Computed values

With r2SCAN + SOC, we obtain for Na2ZnS2 (space group Ibam) a r²SCAN bandgap including SOC of 3.09 eV.

With DFT-r2SCAN, we obtain for Sb_Si substitutional defect at the Si(001)-SiO2 interface, graded-interface model (1.69·10¹⁴ at./cm²) (remark: a nearly equal site gives another shift; energies inside the oxide are probably several eV too high; an idealized interface; this method failed its lab check) an energy difference ΔE for Si-site substitution in bulk-like Si, measured from the main interface site of -0.06 eV, an energy for Si-site substitution in the sixth atomic plane of Si with respect to the main interfacial site of 0.00 eV, a ΔE (substituting for Si in Si atomic layer 3, relative to the main interface site) of 0.00 eV, an energy on the substitutional site in the first atomic layer of Si relative to the main interface site of 1.10 eV, an energy for Si-site substitution in the second atomic layer of Si with respect to the main interfacial site of 0.01 eV and an energy for Si-site substitution in the SiO2 interior with respect to the main interfacial site of 5.46 eV.